DFT results

Compound  Symmetry  observed  Functional  Remark  Result
LiBH3  No. 12  -  DFT-r2SCAN  -  energy above hull 10 meV/atom; cohesive energy 3.33 eV/atom; density 0.95 g/cm³
C6H8F5NS  No. 2  -  r2SCAN+rVV10  -  energy above hull 294 meV/atom; cohesive energy 4.32 eV/atom; density 1.80 g/cm³
CmAlH6  No. 166  -  DFT-r2SCAN  -  energy above hull 4 meV/atom; cohesive energy 3.01 eV/atom; density 6.57 g/cm³; net moment 0.00 μB per formula unit; formation energy with spin-orbit coupling -0.327 eV/atom
rubidium thiocyanate  No. 62  -  r2SCAN+rVV10  -  energy above hull 62 meV/atom; cohesive energy 4.60 eV/atom; density 2.14 g/cm³
Tl4Ce3S8  R-3m  -  r2SCAN+rVV10  -  energy above hull 133 meV/atom; cohesive energy 4.44 eV/atom; density 5.42 g/cm³; formation energy with spin-orbit coupling -1.271 eV/atom
BaCuCrTe3  No. 11  -  r2SCAN+rVV10  -  energy above hull 42 meV/atom; cohesive energy 3.83 eV/atom; density 6.25 g/cm³; formation energy with spin-orbit coupling -0.883 eV/atom
CsRbGa2H8  R-3m  -  DFT-r2SCAN  -  energy above hull 10 meV/atom; cohesive energy 2.41 eV/atom; density 2.69 g/cm³
LiTlFe2Br8  C2/m  -  r2SCAN+U+rVV10  -  energy above hull 42 meV/atom; density 4.25 g/cm³; formation energy with spin-orbit coupling -0.841 eV/atom
Sr2NiNpS5  No. 36  -  DFT-r2SCAN  -  energy above hull 34 meV/atom; cohesive energy 4.85 eV/atom; density 4.91 g/cm³; formation energy with spin-orbit coupling -1.802 eV/atom
RbLiPuTe3  No. 63  -  r2SCAN+rVV10  -  energy above hull 49 meV/atom; cohesive energy 3.50 eV/atom; density 5.86 g/cm³; formation energy with spin-orbit coupling -1.227 eV/atom
FeGeF4  No. 15  -  r2SCAN+U+rVV10  -  energy above hull 131 meV/atom; density 4.08 g/cm³
C30H34O8  No. 2  -  r2SCAN+rVV10  -  energy above hull 232 meV/atom; cohesive energy 4.84 eV/atom; density 1.41 g/cm³
Fr2AgInBr6  No. 225  -  r2SCAN+rVV10  -  energy above hull 0.0 meV/atom; density 5.72 g/cm³; formation energy with spin-orbit coupling -1.352 eV/atom
K4PaNp3O12  No. 12  -  DFT-r2SCAN  -  energy above hull 37 meV/atom; cohesive energy 5.91 eV/atom; density 6.71 g/cm³; formation energy with spin-orbit coupling -3.095 eV/atom
PbLu2Se4  Pnma  density = 7.8206 g/cm³ (orthorhombic, calculated from X-ray cell)  r2SCAN+rVV10  -  energy above hull 4 meV/atom; cohesive energy 4.98 eV/atom; density 7.89 g/cm³; formation energy with spin-orbit coupling -1.645 eV/atom
C8H16CuN8Pt  P-1  -  r2SCAN+rVV10  -  energy above hull 154 meV/atom; cohesive energy 4.44 eV/atom; density 2.46 g/cm³; formation energy with spin-orbit coupling -0.094 eV/atom
NpAmO5  C2/c  -  DFT-r2SCAN  -  energy above hull 59 meV/atom; cohesive energy 5.94 eV/atom; density 8.59 g/cm³; formation energy with spin-orbit coupling -3.059 eV/atom
C9H11ClN4  No. 2  -  r2SCAN+rVV10  -  energy above hull 252 meV/atom; cohesive energy 4.68 eV/atom; density 1.44 g/cm³
CH6N2OS  P21/c  -  r2SCAN+rVV10  -  energy above hull 33 meV/atom; cohesive energy 3.87 eV/atom; density 1.53 g/cm³
Ag3VSeS3  No. 160  -  r2SCAN+rVV10  -  energy above hull 81 meV/atom; cohesive energy 3.69 eV/atom; density 4.32 g/cm³
K2HoErTe4  No. 10  -  r2SCAN+rVV10  4f levels left out  energy above hull 0.0 meV/atom; density 5.56 g/cm³; formation energy with spin-orbit coupling -1.628 eV/atom
CaNiF5  No. 14  -  r2SCAN+U  -  energy above hull 0.0 meV/atom; density 3.45 g/cm³
scandium dioxide  No. 12  -  DFT-r2SCAN  -  energy above hull 77 meV/atom; cohesive energy 6.38 eV/atom; density 4.04 g/cm³
Fr2LiPuI6  No. 225  -  r2SCAN+U  -  energy above hull 0.0 meV/atom; density 5.36 g/cm³
KEu(SO4)2  No. 2  -  DFT-r2SCAN  -  energy above hull 0.0 meV/atom; cohesive energy 4.76 eV/atom; density 3.86 g/cm³
NaCaTmBr6  P-31c  -  r2SCAN+rVV10  4f levels left out  energy above hull 0.0 meV/atom; density 4.19 g/cm³
Cu2PdF8  P21/c  -  r2SCAN+U  -  energy above hull 31 meV/atom; density 4.69 g/cm³
C14H18Cl2N2Pd  P-1  -  r2SCAN+rVV10  -  energy above hull 148 meV/atom; cohesive energy 4.67 eV/atom; density 1.82 g/cm³
yttrium oxide nitrate  No. 39  -  r2SCAN+rVV10  -  energy above hull 34 meV/atom; cohesive energy 5.29 eV/atom; density 3.86 g/cm³
BaMn2V2O8  No. 148  -  r2SCAN+U  -  energy above hull 12 meV/atom; density 4.58 g/cm³
Na2CrUS4  No. 10  -  DFT-r2SCAN  -  energy above hull 50 meV/atom; cohesive energy 4.34 eV/atom; density 4.54 g/cm³
FePdBr6  No. 12  -  r2SCAN+U+rVV10  -  energy above hull 62 meV/atom; density 5.11 g/cm³